Calculated properties

With r2SCAN+rVV10, we obtain for Pm-3m PrHg(110) on P-1 HfZrO4(001) [baddeleyite (001)] (remark: this method failed a lab check: work of separation) a work per unit area to separate the interface into two free surfaces of 1.49 J/m2.
With r2SCAN+rVV10, we obtain for F-43m CdTe(110) on Pnma CaTiO3(001) a work per unit area to separate the interface into two free surfaces of 0.381 J/m2, a smallest cross-interface atomic separation of 2.25 angstrom and an interface dipole (ID) of 0.695 eV.
Calculations on the interface between Ni(001) and BaO-terminated BaZrO3(001) with r2SCAN+rVV10 (remark: this method failed a lab check: a work of adhesion's change between two substrates) yield a reversible work per unit area to separate the interface into two free surfaces of 1.14 J/m2, an adhesion energy W_ad (capped at twice the metal's surface energy) of 1.14 J/m2 and an equilibrium contact angle of 127 °.
With r2SCAN+rVV10, we obtain for trigonal HfTe2(0001) on orthorhombic Ca3AsN(110) (remark: this method failed a lab check: work of separation) a work per unit area to separate the interface into two free surfaces of 0.65 J/m2.